B1 LiCl was studied in DFT-PBEsol, where its conventional cell volume equals 130.4 Å³ and its number of atoms in the cell equals 8.
Within GFN1-xTB (tight binding), orthorhombic Ge1 Si3 (Cmcm) is found to have a volume of the unit cell of 361.2 Å³ and a number of formula units Z of 4.